DFT results

| formula | space group | system | functional | result | experiment |
|---|---|---|---|---|---|
| tetragonal SnGeTe2 | No. 123 | - | vdW-DF3-opt2 | volumetric mass density 6.28 g/cm3; signed distance to the hull of all other phases (positive above) 40 meV per atom; density of states at the Fermi energy 0.03 per eV per atom | - |
| RbVTcO5 | C2/c | - | r2SCAN+U | volumetric mass density 4.56 g/cm3 | - |
| orthorhombic GaAuCa | No. 62 | - | DFT (r2SCAN) | volumetric mass density 8.01 g/cm3; E_coh per atom 3.55 eV atom⁻¹; density of states at the Fermi energy 0.41 per eV per atom | - |
| cubic Lu2CaO4 | No. 227 | - | DFT-PBEsol | volumetric mass density 7.31 g/cm3 | Lu2CaO4 (CaFe2O4 type, Pnma): density 8.09 g/cm³ (single crystal, X-ray diffraction) |
| monoclinic WCr2SbO8 | No. 3 | - | DFT (r2SCAN) | volumetric mass density 7.00 g/cm3; signed distance to the hull of all other phases (positive above) 90 meV per atom; E_coh per atom 5.44 eV atom⁻¹; density of states at the Fermi energy 0.26 per eV per atom | - |
| ilmenite silver bismuthate | - | - | DFT (r2SCAN) | volumetric mass density 8.23 g/cm3; signed distance to the hull of all other phases (positive above) 60 meV per atom; E_coh per atom 3.40 eV atom⁻¹; density of states at the Fermi energy 0.15 per eV per atom | density 8.18 g/cm³ (ilmenite-type, 296 K, from unit cell, neutron powder diffraction) |
| triclinic AuAsF8 | No. 2 | - | r2SCAN+rVV10 | volumetric mass density 5.21 g/cm3; signed distance to the hull of all other phases (positive above) 22 meV per atom; E_coh per atom 3.18 eV atom⁻¹ | - |
| orthorhombic Zn4Pd2Ni2La3 | No. 71 | no spin | DFT (r2SCAN) | volumetric mass density 7.79 g/cm3; E_coh per atom 3.71 eV atom⁻¹; density of states at the Fermi energy 0.57 per eV per atom | - |
| YTiO3Cl | P4/nmm | - | DFT (r2SCAN) | volumetric mass density 4.36 g/cm3; signed distance to the hull of all other phases (positive above) 208 meV per atom; E_coh per atom 6.30 eV atom⁻¹ | - |
| triclinic POI2Br | No. 2 | - | rev-vdW-DF2 | volumetric mass density 3.82 g/cm3; signed distance to the hull of all other phases (positive above) 91 meV per atom | - |
| orthorhombic InCuCs2Cl6 | No. 63 | - | r2SCAN+rVV10 | volumetric mass density 4.13 g/cm3; signed distance to the hull of all other phases (positive above) 32 meV per atom; E_coh per atom 3.32 eV atom⁻¹ | - |
| orthorhombic BiPbK | No. 62 | - | r2SCAN+rVV10 | volumetric mass density 6.87 g/cm3; signed distance to the hull of all other phases (positive above) -37 meV per atom; E_coh per atom 2.56 eV atom⁻¹; density of states at the Fermi energy 0.08 per eV per atom | - |
| monoclinic ScCF | No. 12 | - | r2SCAN+rVV10 | volumetric mass density 3.17 g/cm3; signed distance to the hull of all other phases (positive above) 197 meV per atom; E_coh per atom 6.35 eV atom⁻¹; density of states at the Fermi energy 0.16 per eV per atom | - |
| triclinic Mo2FeMgO8 | No. 1 | - | r2SCAN+U | volumetric mass density 4.28 g/cm3; signed distance to the hull of all other phases (positive above) 36 meV per atom | - |
| orthorhombic Th2CsSe6 | No. 71 | - | r2SCAN+rVV10 | volumetric mass density 6.45 g/cm3; signed distance to the hull of all other phases (positive above) -35 meV per atom; E_coh per atom 5.01 eV atom⁻¹; density of states at the Fermi energy 0.08 per eV per atom | - |
| monoclinic VP2O7 | No. 11 | - | DFT-PBE | volumetric mass density 3.51 g/cm3; signed distance to the hull of all other phases (positive above) 182 meV per atom; E_coh per atom 5.44 eV atom⁻¹ | - |
| CrAl6 | P312 | - | DFT (r2SCAN) | volumetric mass density 3.35 g/cm3; signed distance to the hull of all other phases (positive above) 47 meV per atom; E_coh per atom 3.64 eV atom⁻¹; density of states at the Fermi energy 0.39 per eV per atom | - |
| orthorhombic Cd2Pt2Ca13 | No. 71 | - | DFT (r2SCAN) | volumetric mass density 3.29 g/cm3; E_coh per atom 2.74 eV atom⁻¹; density of states at the Fermi energy 0.74 per eV per atom | - |
| tetragonal Ir3Zr4HfSc2 | No. 127 | - | DFT (r2SCAN) | volumetric mass density 9.58 g/cm3; E_coh per atom 6.53 eV atom⁻¹; density of states at the Fermi energy 0.70 per eV per atom | - |
| tetragonal RbNaN6 | No. 140 | - | DFT (r2SCAN) | volumetric mass density 2.21 g/cm3; signed distance to the hull of all other phases (positive above) 38 meV per atom; E_coh per atom 3.94 eV atom⁻¹ | - |
| orthorhombic CuLi4NaN2 | No. 71 | - | DFT (r2SCAN) | volumetric mass density 2.55 g/cm3; E_coh per atom 2.93 eV atom⁻¹ | - |
| Li2WO4 | C2/c | - | DFT (r2SCAN) | volumetric mass density 4.42 g/cm3; signed distance to the hull of all other phases (positive above) 43 meV per atom; E_coh per atom 5.59 eV atom⁻¹ | - |
| cotunnite (plumbous chloride) | - | no spin | DFT (r2SCAN) | volumetric mass density 5.76 g/cm3; E_coh per atom 3.20 eV atom⁻¹ | PbCl2 (Pnma): cohesive energy 797.8 kJ/mol (298 K); PbCl2 (cotunnite, Pnma): density 5.8 g/cm³ (298 K) |
| monoclinic YLaS4 | No. 4 | - | r2SCAN+rVV10 | volumetric mass density 4.59 g/cm3; signed distance to the hull of all other phases (positive above) 10 meV per atom; E_coh per atom 5.58 eV atom⁻¹ | - |